Calculations on Ni$_8$Ir (I4/mmm) with r2SCAN yield an enthalpy of formation of 0.01 eV atom⁻¹.
With MACE-MPA-0 (machine-learned potential), we obtain for Sc$_2$As (P4/nmm) an enthalpy of formation of -0.96 eV atom⁻¹.
With r2SCAN, we obtain for HfSHCl (R3m) (remark: doubtful: it includes the strain energy of another functional's geometry) an enthalpy of formation of -1.52 eV atom⁻¹.
With r2SCAN+rVV10, we obtain for UGeSe$_4$ (P2/m) an enthalpy of formation of -0.69 eV atom⁻¹.
With r2SCAN+rVV10, we obtain for Sr8P5I (I-4) an enthalpy of formation of -1.40 eV atom⁻¹.
Calculations on Pd3ZnSb (P21/m) with r2SCAN yield an enthalpy of formation of -0.43 eV atom⁻¹.
Calculations on CuCdGaS$_3$ (Cm) with r2SCAN yield an enthalpy of formation of -0.72 eV atom⁻¹.
With HSE06, we obtain for BaCu$_2$AlS$_4$ (I$\bar{4}$2m) an enthalpy of formation of -1.07 eV atom⁻¹.
Calculations on strontium hexafluorogermanate (Fm$\bar{3}$m) with r2SCAN yield an enthalpy of formation of -3.30 eV atom⁻¹.
Calculations on Ni$_5$PtTe$_{12}$ (C2/m) with r2SCAN+rVV10 yield an enthalpy of formation of -0.26 eV atom⁻¹.
Calculations on CaAl$_4$As$_4$Se (R3m) with PET-OMat-S (machine-learned potential) yield an enthalpy of formation of -0.66 eV atom⁻¹.
Calculations on RbHgSb (P6$_3$/mmc) with r2SCAN+rVV10 yield an enthalpy of formation of -0.46 eV atom⁻¹.
With r2SCAN+U+rVV10, we obtain for MnInO(AsO$_4$) (P$\bar{1}$) an enthalpy of formation of -1.80 eV atom⁻¹.
Calculations on BaPd$_8$As$_4$ (I4/m) with r2SCAN yield an enthalpy of formation of -0.57 eV atom⁻¹.
Calculations on trithorium tetranitride (R$\bar{3}$m) with r2SCAN yield an enthalpy of formation of -1.84 eV atom⁻¹. In experiments on it, the formation enthalpy is -310 kcal/mol (298 K).
Calculations on Sc$_3$Y$_2$GaN$_6$ (P3m1) with PET-MAD-S 1.6 (machine-learned potential) yield an enthalpy of formation of -1.66 eV atom⁻¹.
With GAM, we obtain for HfTiSnSe5S (Cm) (remark: doubtful: it includes the strain energy of another functional's geometry) an enthalpy of formation of -0.55 eV atom⁻¹.
Calculations on KRbCdSnCl$_6$ (R3) with PET-OMAD-S (machine-learned potential) yield an enthalpy of formation of -1.46 eV atom⁻¹.
With r2SCAN, we obtain for SrGaAl$_3$ (I4mm) an enthalpy of formation of -0.35 eV atom⁻¹.
Calculations on AlNbO$_3$ (C2/m) with r2SCAN yield an enthalpy of formation of -2.89 eV atom⁻¹.
Calculations on Ni5RhSe8 (F-43m) with r2SCAN yield an enthalpy of formation of -0.36 eV atom⁻¹.
With r2SCAN, we obtain for FeRh$_4$CuIn$_2$ (P4/mmm) an enthalpy of formation of -0.31 eV atom⁻¹.
With rVV10, we obtain for InAlS3 (C2/m) an enthalpy of formation of -0.87 eV atom⁻¹.
With r2SCAN, we obtain for YFe$_4$P$_{12}$ (Im$\bar{3}$) an enthalpy of formation of -0.54 eV atom⁻¹.
Calculations on C$_8$H$_6$O$_4$S$_2$W (P$\bar{1}$) with r2SCAN+rVV10 yield an enthalpy of formation of -0.35 eV atom⁻¹.
Calculations on Co3RhIr2 (P21/m) with r2SCAN yield an enthalpy of formation of 0.04 eV atom⁻¹.
Calculations on RbTc$_3$Br$_{10}$ (C2/m) with r2SCAN+rVV10 yield an enthalpy of formation of -0.74 eV atom⁻¹.
Calculations on Zr$_3$Pt$_2$CuAl$_3$ (P$\bar{6}$2m) with r2SCAN yield an enthalpy of formation of -0.89 eV atom⁻¹.
With r2SCAN+rVV10, we obtain for C$_{14}$H$_{16}$F$_3$NO$_2$ (P$\bar{1}$) an enthalpy of formation of -0.39 eV atom⁻¹.
With PBEsol, we obtain for K2HgSiS2Se2 (C2) an enthalpy of formation of -0.81 eV atom⁻¹.
Calculations on Ba$_2$CoO$_4$ (P2$_1$/c) with r2SCAN yield an enthalpy of formation of -2.29 eV atom⁻¹.
With TM, we obtain for HfZrSiP (P-6m2) an enthalpy of formation of -1.02 eV atom⁻¹.